Calculated properties

Compound, Space group, System, Functional, Calculated energy band gap [eV]
cubic LiPa3O8, Pm-3m, -, DFT-HSE06, 4.1
cubic ordered IrAl0.5Ga0.5, Fm-3m, lattice parameters set to Ir2ZnGa values, DFT-HSE06, 0.0
rhombohedral YUC2, R-3m, -, DFT-r2SCAN, 0.0
rhombohedral CaMgPH, R-3m, "+2% equibiaxial strain in (11-20), other strain components zero", HSE03, 1.9
Y4CTeSe2, P2/m, -, DFT-HSE06, 0.0
monoclinic Zr3Au2Al4, C2/m, -, DFT-r2SCAN, 0.0
Ta3NbN4O4, P1, -, EV93, 2.0
orthorhombic ScGaO3, Pmn2_1, -, GW (G0W0@r2SCAN), 5.3